First-principles data

When AuGaI3Br (space group P1, no. 1) is calculated with r2SCAN+rVV10, the exfoliation energy is 12.9 meV/Å², the exfoliation energy is 91 meV/atom, the layer step in vacuum level is 0.60 eV, the layer thickness between outermost nuclei is 3.92 Å and the layer spacing in the crystal is 5.31 Å.
When Hf3Ni3Ge2Si (space group P-62m, no. 189) is calculated with BEEF-vdW, the volume is 15.3 Å³/atom.